DFT results

| Compound | Space group | Theory | Remark | Result |
|---|---|---|---|---|
| La2NiBeI | P-6m2 | r²SCAN+rVV10 | - | E_f -0.72 eV per atom |
| BeCd2Zn2Te5 | Imm2 | GGA-PBEsol | without LO-TO splitting | highest optical phonon frequency at Γ 437 cm⁻¹ |